Simulation summary

C6H24Ba2N2NiO24 (P-1)
functional: r2SCAN+U+rVV10
site moments (Ni): 1.72 μB

BaYbSi4N7 (P6_3mc)
functional: DFT-r2SCAN
site moments (Yb): 0.91 μB

K2VH2F8 (P2_1/c)
functional: r2SCAN+U
site moments (V): 0.78 μB

RbMgTiF6 (Imma)
functional: r2SCAN+U
site moments (Ti): 0.72 μB